First-principles data

## defect chalcopyrite mercury gallium telluride [I-4, no. 82], temp. 600 K
r2SCAN+rVV10 results
third- to second-order force ratio F3/F2 in percent at classical thermal displacements: 29
four-phonon percentage of the total scattering rate of heat-carrying phonons: 21
percentage contribution of tunneling to thermal conductivity: 8

## monoclinic lithium holmium tetraphosphate [C2/c, no. 15], temp. 300 K
r²SCAN results
third- to second-order force ratio F3/F2 in percent at classical thermal displacements: 13
four-phonon percentage of the total scattering rate of heat-carrying phonons: 13
percentage contribution of tunneling to thermal conductivity: 12

## CrSnVO6 [P42nm], at 300 K
r2SCAN+U results
third- to second-order force ratio F3/F2 in percent at classical thermal displacements: 14
four-phonon percentage of the total scattering rate of heat-carrying phonons: 5
percentage contribution of tunneling to thermal conductivity: 8

## tetragonal Sr3PbF8 [I4/mmm, no. 139], temp. 300 K
r²SCAN results
third- to second-order force ratio F3/F2 in percent at classical thermal displacements: 23
four-phonon percentage of the total scattering rate of heat-carrying phonons: 9
percentage contribution of tunneling to thermal conductivity: 13

## rhombohedral Bi2SeS2 [R-3m, no. 166], temp. 300 K
r2SCAN+rVV10 results
third- to second-order force ratio F3/F2 in percent at classical thermal displacements: 20
four-phonon percentage of the total scattering rate of heat-carrying phonons: 9
percentage contribution of tunneling to thermal conductivity: 6

## orthorhombic In3GeO6 [Cmc2_1, no. 36], temp. 300 K
r²SCAN results
third- to second-order force ratio F3/F2 in percent at classical thermal displacements: 20
four-phonon percentage of the total scattering rate of heat-carrying phonons: 5
percentage contribution of tunneling to thermal conductivity: 11

## orthorhombic Na3Y(CO3)3 [Ama2, no. 40], temp. 300 K
r²SCAN results
third- to second-order force ratio F3/F2 in percent at classical thermal displacements: 14

## LuAgSe2 [P212121], at 300 K
r²SCAN results
third- to second-order force ratio F3/F2 in percent at classical thermal displacements: 23
four-phonon percentage of the total scattering rate of heat-carrying phonons: 18
percentage contribution of tunneling to thermal conductivity: 26